Calculated properties

[r²SCAN, against HSE06's band edges] 9R-BaSiO3, Mg_{Si} defect: defect's deepest level, from the nearer band edge = 1.41 eV